DFT results

formula  space group  theory  result
monoclinic SnPbC₃Si₃  #6  r²SCAN  volume of the unit cell (Z = 1) 129.0 Å³
cubic Ba₂LaCoO₆  #225  r²SCAN  unit-cell volume 585.6 Å³; number of formula units Z 4; volume per atom 14.64 Å³
cubic TiTa₃Co₈Ga₃Si  #221  r²SCAN  conventional cell volume 202.4 Å³; number of atoms in the cell 16; volume per atom 12.65 Å³
MnNi3Ga2  P-3m1  LDA  conventional cell volume (6 atoms) 67.92 Å³
La2PdAl3  P63/mmc  r²SCAN  cell volume V (Z = 2) 258.1 Å³
tetragonal Au₂BC₂  #139  SevenNet-l3i5 (machine-learned potential)  unit cell volume (10 atoms) 141.2 Å³
orthorhombic TiTaNi₂Si₂  #38  PET-OMat-S (machine-learned potential)  unit cell volume (12 atoms) 164.5 Å³
orthorhombic TiNBr  #59  GGA-PBE  unit-cell volume (6 atoms) 126.8 Å³; volume per atom 21.14 Å³
tetragonal AgCd₂TlS₄  #121  WC  unit cell volume (Z = 2) 404.7 Å³
orthorhombic Pb₂MgHgTe₄  #65  r²SCAN  volume of the unit cell 514.4 Å³; number of atoms in the cell 16
monoclinic Ti₅HfCN₅  #8  PET-MAD-S 1.6 (machine-learned potential)  cell volume (Z = 2) 241.4 Å³
Ti2CoNiSi2  P21/m  MACE-MPA-0 (machine-learned potential)  cell volume V 158.3 Å³; number of atoms in the cell 12
Ga6PN5  P31m  GGA-PBEsol  unit-cell volume (12 atoms) 151.0 Å³; volume per atom 12.58 Å³
CaMgS2  I41/amd  r²SCAN  cell volume V 328.0 Å³; number of formula units Z 4
Ba2ZrTeO6  R3m  r²SCAN  conventional cell volume (hexagonal axes) 468.3 Å³; number of formula units Z 3
gamma-TiAl  #123  vdW-DF-cx  unit cell volume 31.68 Å³; number of formula units Z 1